[r2SCAN+rVV10] HgGa2GeAs4 [I-42m]: largest eigenvalue of κ_lat (r2SCAN, phonon BTE, T = 300 K) = 6.06 W m-1 K-1
[LDA] K2Li2PtO4 [C2/m], +1% uniaxial strain along [001], other dimensions held: calculated minimum direct band gap = 1.382 eV
[r2SCAN with HSE06 band edges] Bi2(SeO3)3 [P21/c], Pb on Bi's site, site 4e at 0.33 0.13 0.69, in the growth that favours it most: charge-state 0 formation energy (E_F at the VB maximum) = 1.12 eV, charge-state -1 formation energy (E_F at the VB maximum) = 2.23 eV
[HSE06] tetragonal BaLaNiO4 (barium lanthanum nickel oxide) [I4mm, No. 107]: max. abs. magnetic moment per Ni atom (within atomic spheres) = 1.25 Bohr magnetons
[r2SCAN with HSE06 band edges] CaP4O11 [Cmce], N on O's site, site 16g at 0.1 0.01 0.27: unpaired-spin count for q = 0 = 1, unpaired-spin count for q = -1 = 0.00
[r2SCAN+U] SrMn4O8 [R-3m]: net spin moment = 0.32 μB per atom
[r2SCAN+rVV10] C9H9NO2S [P-1]: C44 = 7.2 GPa, C55 = 8.1 GPa, C66 = 6.6 GPa, C14 = 2.6 GPa, C15 = -2.0 GPa, C16 = 0.0 GPa
[r2SCAN] rhombohedral Li2MnNpO6 (lithium manganese neptunium oxide) [R3, No. 146]: E_above_hull = 61 meV/atom, atomisation energy per atom = 5.27 eV/atom, ρ_calc = 6.45 g/cm^3, heat of formation with spin-orbit effects included = -2.523 eV/atom
[the Bethe-Salpeter equation for an X-ray absorption spectrum (on r2SCAN's bands)] rhombohedral ZnAl10O16 (zinc aluminum oxide) [R3m, No. 160] (remark: at one of O's 8 sites): BSE-calculated cross-section σ at the first peak of the oxygen K-edge NEXAFS spectrum = 1.44 Mb
[r2SCAN] tetragonal Li2ZnHfO4 (lithium zinc hafnium oxide) [I-4m2, No. 119]: conduction-band density-of-states effective mass = 1.6 mₑ, conduction-band effective DOS at 300 K = 5.2e+19 per cm³, splitting between the lowest and second-lowest conduction bands = 0.28 eV, effective mass of a hole (m*_h) = 0.96 mₑ, density-of-states mass m_d* for holes = 3.1 mₑ, valence band effective density of states N_v at 300 K = 1.4e+20 per cm³
[r2SCAN] tetragonal CeRu2Ge2 (cerium ruthenium germanide) [I4/mmm, No. 139]: reflectance at a wavelength of 450 nm = 45 %, reflectance at a wavelength of 550 nm = 51 %, reflectance at a wavelength of 633 nm = 49 %, reflectance at a wavelength of 650 nm = 49 %
[r2SCAN, harmonic] cubic Hf-Re-Ir compound Hf12Re3Ir49 [Fm-3m, No. 225]: r2SCAN wavenumber of the lowest Γ-point optical phonon (negative when imaginary) = 80 cm^-1, highest optical phonon frequency at the Gamma point calculated with r2SCAN without LO/TO splitting = 208 cm^-1, DFT (r2SCAN) frequency of the lowest-lying period-doubling lattice mode (imaginary taken as negative) = 67 cm^-1, most negative vibrational frequency with the r2SCAN meta-GGA (0 if all frequencies are real) = 0 cm^-1, highest r2SCAN phonon frequency = 208 cm^-1, first moment of the normalized r2SCAN phonon density of states = 144 cm^-1